{"compound": "MnInCrS4", "space_group": "Imma", "method": "r2SCAN meta-GGA", "net moment m per formula unit [μ_B]": 0.00}
{"compound": "NaAc2FeO6", "space_group": "Fm-3m", "method": "BEEF-vdW", "remark": "not the ground state", "total spin moment [μB per formula unit]": 3.0}
{"compound": "PbPdF6", "space_group": "R-3m", "method": "r2SCAN+rVV10", "magnetic moment [μB/formula unit]": 0.00}
{"compound": "NbMoV2S8", "space_group": "Pmmm", "method": "DFT (PBE)", "remark": "doubtful; another spin order may be lower", "magnetic moment [μB per formula unit]": 1.35}
{"compound": "NiCo2Sn2", "space_group": "Pmma", "method": "DFT (PBEsol)", "remark": "another spin order may be lower", "net moment m per formula unit [μ_B]": 0.65}
{"compound": "Ca2In2S5", "space_group": "Pnma", "method": "r2SCAN meta-GGA", "net moment m per formula unit [μ_B]": 0.00}
{"compound": "AgI", "space_group": "Cmcm", "method": "r2SCAN+rVV10", "magnetic moment per formula unit [μB]": 0.00}
{"compound": "Pd3NiAu2", "space_group": "P4/mmm", "method": "DFT-LDA", "remark": "another spin order may be lower", "magnetic moment [μB per formula unit]": 1.28}
{"compound": "La3BiO6", "space_group": "P-3m1", "method": "HSE06 hybrid DFT", "net magnetic moment [μB per formula unit]": 0.00}
{"compound": "YScS2", "space_group": "I41/amd", "method": "DFT (PBEsol)", "total magnetic moment per formula unit [μB]": 0.00}
{"compound": "HfSi5N8", "space_group": "Cmc21", "method": "HSE06 hybrid DFT", "total moment μ_tot [μB per formula unit]": 0.00}
{"compound": "Sr4Fe6O13", "space_group": "Fmm2", "method": "r2SCAN meta-GGA", "net moment per formula unit [μB]": 0.00}